Hf-Ti-Zn compound HfTiZn (space group P4/nmm); GGA-PBEsol; volume of the unit cell: 104.1 Å³; number of atoms in the cell: 6
magnesium selenide (MgSe) (space group I-43m); r²SCAN; cell volume: 525.7 Å³; number of formula units Z: 8; volume per atom: 32.85 Å³
Y-Ni-Ga compound YNi<sub>4</sub>Ga (space group P-6m2); r²SCAN; volume of the unit cell (6 atoms): 83.22 Å³; volume per atom: 13.87 Å³
Ti-Co compound Ti<sub>2</sub>Co (space group I4/mcm); vdW-DF3-opt2; unit-cell volume (Z = 4): 173.8 Å³